compound; symmetry; theory; result
Tl2MnSnTe4; I-42m; r²SCAN; "unit cell volume 533.3 Å³; number of atoms in the cell 16"
strontium iridium oxide (Sr3IrO6); No. 14; r²SCAN; unit cell volume (20 atoms) 293.6 Å³